Computed values

- lanthanum indium germanide (La$_5$InGe$_2$) [I4/mcm]: r²SCAN D$_{calc}$ 6.22 g/cc
- MgTi$_2$O$_2$(PO$_4$)$_2$ [P2$_1$/c], $\mathrm{F_{O}}$, Wyckoff 4e, x = 0.23, y = 0.16, z = 1.0: r2SCAN with HSE06 band edges (remark: further charges may be stable; Its formation energy is below zero at every Fermi level, so either the crystal takes up this defect in bulk, or a competing phase that would limit it isn't listed) ZPL energy for hole capture by the 0 charge state 3.50 eV, lattice relaxation energy for hole capture by the 0 charge state 1.02 eV, average phonon energy ⟨ħω⟩ for hole trapping at a defect of charge 0 96 meV, S (Huang–Rhys, lower bound) for h⁺ capture at q = 0 10.6, classical hole capture barrier (q = 0) 1.51 eV, emission peak energy for radiative hole capture in charge state 0 2.48 eV
- Cr-Ni-Pt compound CrNiPt$_2$ [Pmmm]: r²SCAN mean atomic volume 13.7 Å³/atom
- BiSb$_7$Te$_{12}$ [C2/m]: r2SCAN + SOC (remark: The undoped crystal's own electrons and holes change the coefficient by 10 μV/K or more up to 10¹⁸ per cm³ at 300 K, up to 10¹⁹ at 600 K and up to 10²⁰ at 900 K, and the second set's often at heavier doping and lower temperature too. Those values hang on the gap, and on giving electrons and holes the same relaxation time. r2SCAN usually makes a gap too narrow. In the DFT code and without spin-orbit coupling, HSE06 gives these bands a gap of 0.48 eV) Seebeck coefficient α without doping (third most conductive axis, T = 300 K) 287 μV K⁻¹, Seebeck coefficient α without doping (third most conductive axis, T = 600 K) 244 μV K⁻¹, Seebeck coefficient α without doping (third most conductive axis, T = 900 K) 190 μV K⁻¹
- cubic Laves phase LaRu$_2$: r²SCAN real part ε$_1$ of the complex permittivity for 633 nm light -17, optical dielectric constant (imaginary part, 633 nm) 30
- CsLuTeSe [R3m]: r2SCAN+D3(BJ)-ATM enthalpy of formation -1.76 eV per atom
- film of Cu(111) on SrCl$_2$(111): r2SCAN+rVV10 (remark: this method failed a lab check: work of separation) W$_{sep}$ 0.439 J/m²
- Ba-Pd-Bi compound Ba$_2$Pd$_2$Bi [C2/c]: r2SCAN+rVV10 Ba-5d N(E$_F$) per eV per Ba atom 0.44, Pd-4d N(E$_F$) per eV per Pd atom 0.33, Bi-6s N(E$_F$) per eV per Bi atom 0.024, Bi-6p N(E$_F$) per eV per Bi atom 0.89
- lanthanum bismuth palladium sulfide (LaBiPdS$_5$) [P2$_1$/c]: r2SCAN+rVV10 theoretical smallest direct gap 1.05 eV
- RbInO2 [R3m]: PBEsol (remark: doubtful) orientationally averaged effective hole mass (harmonic average) 1.794 m_e
- lanthanum platinum gold antimonide (La$_2$Pt$_4$AuSb$_3$) [P-4m2]: r²SCAN occupation n_5d per Au atom 9.7, mean energy of the filled gold 5d states measured from the Fermi level -4.54 eV, occupation n_5s per Sb atom 1.5, mean energy of the filled antimony 5s states measured from the Fermi level -10.39 eV, occupation n_5p per Sb atom 3.4, mean energy of the filled antimony 5p states measured from the Fermi level -4.13 eV
- Rb2Am3O6 [C2/m]: r²SCAN total magnetic moment per atom 1.55 μ_B/atom
- SrAl$_2$SiO$_3$N$_2$ [P2$_1$2$_1$2$_1$], T/K = 600: r²SCAN median phonon MFP for thermal transport 1.5 nm, median velocity of the phonons responsible for heat conduction 2.4 km/s, κ-weighted median phonon relaxation time 0.91 ps
- Ba2SrLaSe4 [P2/m]: r2SCAN+rVV10 volume-normalised absorption cross-section of a small spherical particle in water over 400–700 nm 1.4 μm²/μm³, volume-normalised absorption cross-section of a small spherical particle in water over 700–1350 nm 20 μm²/μm³
- Ca-Sc-Pd-Ga compound CaSc$_2$Pd$_4$Ga [R-3m]: r²SCAN imaginary part of the interband dielectric function at 3 eV 8.1, imaginary part of the interband dielectric function at 5 eV 9.9
- LiZnPO$_4$ (lithium zinc phosphate) [Pna2$_1$], (201) surface plane: r²SCAN (remark: may be polar) surface energy γ 0.77 J/m²
- Ca3Mg [Pm-3m]: HSE06 lowest zone-center optical phonon frequency (negative if imaginary) 120.7 1/cm
- Mo$_2$FeB$_2$ (molybdenum iron boride) [P4/mbm]: r²SCAN V$_{zz}$(Mo) -1.31 ×10²¹ V/m², (V$_{xx}$ − V$_{yy}$)/V$_{zz}$ at the Mo site 0.89, magnitude of C$_Q$(Mo) 0.698 MHz, highest zero-field quadrupole resonance frequency of the Mo nuclei 0.188 MHz, V$_{zz}$(Fe) -0.42 ×10²¹ V/m², (V$_{xx}$ − V$_{yy}$)/V$_{zz}$ at the Fe site 0.00
- Tutton salt Rb$_2$Mn(SO$_4$)$_2$·6H$_2$O: r2SCAN+U occupation n_3p per S atom 1.2, S 3p-band center vs. VBM (occupied states) -6.99 eV, occupation n_2p per O atom 5.0, O 2p-band center vs. VBM (occupied states) -4.37 eV
- Sc-Mg compound ScMg$_3$ [P4/mmm]: r²SCAN hyperbolic bandwidth 0.00 eV, average interband dielectric loss factor ε″ over the 800–2500 nm band 32
- emplectite (BiCuS$_2$), T/K = 300: r2SCAN+rVV10 single-grain lattice thermal conductivity κ$_l$ (a axis, 100 nm grain) 1.5 W m-1 K-1, lattice thermal conductivity along the b axis within a single 100 nm grain 2.6 W m-1 K-1, lattice thermal conductivity κ$_L$ of an individual 100 nm crystallite along the c axis 0.98 W m-1 K-1
- lithium lanthanum rhodium arsenide (LiLa$_2$Rh$_4$As$_3$) [P-4m2]: HSE06 theoretical E$_g$ 0.00 eV
- RuAl (ruthenium aluminide) [P2/m]: PBEsol (remark: doubtful: it relaxed to a cell whose proportions differ from the given one's by over 8%) mean density of states in a window of roughly ±0.4 eV centred on E$_F$ 0.768 states/eV per atom
- protactinium osmium boride (PaOs$_3$B) [P6$_3$/mmc], (10-10) surface plane: r2SCAN+rVV10 WF 4.47 eV